Calculations on tetragonal SrPdRhGe2 [I-4m2] with HSE06 yield a softest optical mode frequency at q = 0 (negative if unstable) of 109.9 cm⁻¹.
Calculations on rhombohedral NbZrCN [R3m] with PBEsol yield a softest optical mode frequency at q = 0 (negative if unstable) of 157.9 cm⁻¹.
With PBEsol, we obtain for monoclinic ordered MoSi0.5Ge1.5 [Cm] a softest optical mode frequency at q = 0 (negative if unstable) of 156.3 cm⁻¹, a λe-ph of 0.125 and a mean free path of electrons at room temperature of 18.99 nm.
Calculations on inverse perovskite Sr3SnO (+1.6% uniaxial strain along [001], other dimensions held) with PBEsol yield a softest optical mode frequency at q = 0 (negative if unstable) of 81.06 cm⁻¹.
With r²SCAN, we obtain for tetragonal K4GaBr5 [I4] a softest optical mode frequency at q = 0 (negative if unstable) of 38.80 cm⁻¹.
With rVV10, we obtain for monoclinic ordered Sn0.25Ge0.75S [Pm] (-1.2% biaxial strain in the (001) plane) a softest optical mode frequency at q = 0 (negative if unstable) of 39.76 cm⁻¹.
Calculations on Zn4HgS5 [R3m] with PET-MAD-S 1.6 (machine-learned potential) yield a softest optical mode frequency at q = 0 (negative if unstable) of 25.02 cm⁻¹, a lattice thermal conductivity at room temperature, averaged over x, y and z of 3.040 W/(m·K), a phonon thermal conductivity κph in the plane normal to c at room temperature of 3.950 W/(m·K), a lattice thermal conductivity κL along c at room temperature of 1.219 W/(m·K) and an average lattice thermal conductivity of the isotopically pure crystal at room temperature of 3.170 W/(m·K).
With r²SCAN, we obtain for monoclinic Cs2SiS3 [C2/m] (-2.25% uniaxial strain along [010]) a softest optical mode frequency at q = 0 (negative if unstable) of 30.35 cm⁻¹, an average high-frequency dielectric constant of 3.298 and a directionally averaged long-wavelength refractive index of 1.816.
Calculations on VBiO5 [C2/c] (+1.5% biaxial strain in the (001) plane) with PBEsol yield a softest optical mode frequency at q = 0 (negative if unstable) of 35.32 cm⁻¹.
Calculations on tetragonal Rb2CaCl2I2 [I4/mmm] (at 6 GPa) with PBEsol yield a softest optical mode frequency at q = 0 (negative if unstable) of 39.35 cm⁻¹, an average high-frequency dielectric constant of 3.518, a directionally averaged long-wavelength refractive index of 1.876 and a signed birefringence (nε − nω) of 0.061.
Calculations on tetragonal CdCN2 [I-42d] (+1.5% biaxial strain in the (100) plane, other dimensions held) with HSE06 yield a softest optical mode frequency at q = 0 (negative if unstable) of 38.66 cm⁻¹.
Calculations on trigonal AgRhS2 [P-3m1] (on the lattice of NaRhS2) with PBEsol yield a softest optical mode frequency at q = 0 (negative if unstable) of -33.60 cm⁻¹.